DFT results

- CuAl [Cm]: DFT (r2SCAN) ρλ product along the least favorable axis 19.3 ×10⁻¹⁶ Ω m²
- LaCu2Zn [R3m]: DFT (r2SCAN) ρλ product along the least favorable axis 15.1 ×10⁻¹⁶ Ω m²
- ordered Ba₀.₅Ca₀.₅Si₂ [Pbam]: DFT (r2SCAN) ρλ product along the least favorable axis 53.1 ×10⁻¹⁶ Ω m²
- Y-Zn compound Y₃Zn₂ [P4/mbm]: DFT (r2SCAN) ρλ product along the least favorable axis 57.7 ×10⁻¹⁶ Ω m²
- Ti-Ta-Ni-Pt compound TiTaNiPt [P4mm]: DFT (r2SCAN) ρλ product along the least favorable axis 21.6 ×10⁻¹⁶ Ω m²
- strontium palladium arsenide SrPdAs [I4₁md]: DFT (r2SCAN) ρλ product along the least favorable axis 27.3 ×10⁻¹⁶ Ω m²
- Sc-Ir-Cu-Al compound Sc₄IrCu₂Al [R-3m]: DFT (r2SCAN) ρλ product along the least favorable axis 20.9 ×10⁻¹⁶ Ω m²
- mercury gallium bromide Hg₂Ga₂Br₇ [Cm]: r²SCAN+rVV10 ρλ product along the least favorable axis 229 ×10⁻¹⁶ Ω m², transport spin polarisation 3 %
- Pt-Cu-Zn compound Pt₂Cu₃Zn₆ [P1]: DFT (r2SCAN) ρλ product along the least favorable axis 13.7 ×10⁻¹⁶ Ω m²
- La-Pd-Ag compound LaPd₅Ag₂ [I4/mmm]: DFT (r2SCAN) ρλ product along the least favorable axis 24.3 ×10⁻¹⁶ Ω m²
- BiCLa₄Sn [Cmcm]: DFT (r2SCAN) ρλ product along the least favorable axis 83.5 ×10⁻¹⁶ Ω m², transport spin polarisation 9 %
- Al₂PdRh₂ZnZr₃ [Amm2]: DFT (r2SCAN) ρλ product along the least favorable axis 40.0 ×10⁻¹⁶ Ω m²
- platinum silver phosphide Pt₃AgP [C2/m]: DFT (r2SCAN) ρλ product along the least favorable axis 21.3 ×10⁻¹⁶ Ω m²
- Ti-Pd-Sn compound TiPd₅Sn [P4/mmm]: DFT (r2SCAN) ρλ product along the least favorable axis 40.0 ×10⁻¹⁶ Ω m²
- Ca-Pt-Ga compound CaPt₅Ga₂ [Immm]: DFT (r2SCAN) ρλ product along the least favorable axis 26.2 ×10⁻¹⁶ Ω m²
- Y-Ni-Ga compound Y₂Ni₂Ga [C2/c]: DFT (r2SCAN) ρλ product along the least favorable axis 21.0 ×10⁻¹⁶ Ω m²
- Nb-Fe-Sn compound NbFeSn₂ [I4mm]: DFT (r2SCAN) ρλ product along the least favorable axis 71.4 ×10⁻¹⁶ Ω m²
- Ca-Au-Al compound Ca₂Au₂Al [C2/c]: DFT (r2SCAN) ρλ product along the least favorable axis 24.9 ×10⁻¹⁶ Ω m²
- Sr-Ag-In compound Sr₅Ag₂In [I4/mcm]: DFT (r2SCAN) ρλ product along the least favorable axis 39.3 ×10⁻¹⁶ Ω m², transport spin polarisation 12 %
- Y-Rh-Ir compound Y₃Rh₂Ir [P4/mmm]: DFT (r2SCAN) ρλ product along the least favorable axis 23.9 ×10⁻¹⁶ Ω m², transport spin polarisation -2 %
- Y-Mg-Ag compound YMg₅Ag₆ [P2/m]: DFT (r2SCAN) ρλ product along the least favorable axis 20.5 ×10⁻¹⁶ Ω m²
- Y4SiN3 [P63/mmc]: DFT (r2SCAN) ρλ product along the least favorable axis 150 ×10⁻¹⁶ Ω m²
- YSc8 [I4/mmm]: DFT (r2SCAN) ρλ product along the least favorable axis 21.9 ×10⁻¹⁶ Ω m², transport spin polarisation 13 %
- YCo2Ge2 [P4/nmm]: DFT (r2SCAN) ρλ product along the least favorable axis 46.4 ×10⁻¹⁶ Ω m²